Computed values

WNiPt [Ama2], (100) surface, no spin by r2SCAN => specific surface energy 2.29 J/m2
Ba2Bi (001) surface [I4/mmm], terminated by Ba over Bi by r2SCAN+rVV10 => specific surface energy 0.43 J/m2
ZrMn2Fe6 [I41/amd], (110) surface by r2SCAN => specific surface energy 2.15 J/m2
Th6N5 (10-1) surface [C2/m] by r2SCAN => specific surface energy 1.13 J/m2
PdAl2 (110) surface [Fm-3m], 6.2 Å film by r2SCAN => specific surface energy 1.43 J/m2
rhombohedral Sb [R-3m], (01-15) surface by r2SCAN+rVV10 => specific surface energy 0.43 J/m2
Sr4RuO6 (10-11) surface [R-3c] by r2SCAN => specific surface energy 1.14 J/m2
BaAg4Te3 (110) surface [P4/mmm] by r2SCAN+rVV10 => specific surface energy 0.49 J/m2
Mg3Pd4Al2 [P-3m1], (10-11) surface, 10.3 Å film by r2SCAN => specific surface energy 1.57 J/m2
Cs5TlSc2(BO3)4 (0001) surface [P-3m1] by r2SCAN => specific surface energy 0.22 J/m2
MnGaB [Cmcm], (131) surface by r2SCAN => specific surface energy 1.27 J/m2
LaCuSnTe (101) surface [P4/nmm] by PBEsol => specific surface energy 0.66 J/m2
Ti2Ge (101) surface [I4/mcm], 15.6 Å film by PBEsol => specific surface energy 2.06 J/m2
TiIrO4 [I41md], (110) surface, 4.6 Å film by LDA (remark: doubtful: it includes the strain energy of another functional's geometry) => specific surface energy 1.82 J/m2
Dy3MgIn (151) surface [Cmcm] by r2SCAN => specific surface energy 1.04 J/m2
MgY2Sc (110) surface [P4mm], 14.9 Å film by r2SCAN+D3(BJ)-ATM => specific surface energy 1.15 J/m2
Ca3Cu4Al2 (010) surface [C2/m], terminated by Ca3Cu4Al2 over Ca3Cu4Al2 by r2SCAN => specific surface energy 1.17 J/m2
CuGeSiP3 (100) surface [Cm] by PBEsol => specific surface energy 0.99 J/m2
double perovskite NaLa2IrO6 (010) surface, terminated by O over O and La by r2SCAN => specific surface energy 1.25 J/m2
full-Heusler Pd2TiSn (110) surface by PBEsol => specific surface energy 1.43 J/m2
KCuFCl2 (100) surface [I4/mcm], 10.5 Å film by LDA (remark: doubtful: it includes the strain energy of another functional's geometry) => specific surface energy 0.41 J/m2
Sr2BeSi2O7 (22-1) surface [C2/c] by r2SCAN => specific surface energy 1.08 J/m2
VSbO5 (100) surface [C2/c], terminated by O over O and VSbO by r2SCAN => specific surface energy 0.76 J/m2
HfTi2C (100) surface [Cmmm], 9.2 Å film by mBEEF (remark: doubtful: it includes the strain energy of another functional's geometry) => specific surface energy 1.84 J/m2
cubic InAs (110) surface [F-43m] by r2SCAN => specific surface energy 0.57 J/m2 [measured: surface energy = 0.43 J/m² (single crystal, (110) face, indentation)]
SrSiO3 (010) surface [Pna2_1], 22.5 Å film by HSE06 => specific surface energy 0.60 J/m2
WPt2 (001) surface [Cmcm], 9.0 Å film by HSE06 (remark: doubtful: it includes the strain energy of another functional's geometry) => specific surface energy 2.20 J/m2
KPdH (100) surface [Cmcm], 8.2 Å film by vdW-DF2 (remark: doubtful: it includes the strain energy of another functional's geometry) => specific surface energy 0.40 J/m2
Ti2MoGe2Si4 [C222], (001) surface, 6.5 Å film by HSEsol (remark: doubtful: it includes the strain energy of another functional's geometry) => specific surface energy 2.42 J/m2
ErVO4 [I41/a], (211) surface by r2SCAN+rVV10 => specific surface energy 1.32 J/m2
Ho5Tl3 (11-22) surface [P6_3/mcm] by r2SCAN => specific surface energy 1.05 J/m2
MgAl4Te7 (10-2) surface [P2_1] by r2SCAN => specific surface energy 0.23 J/m2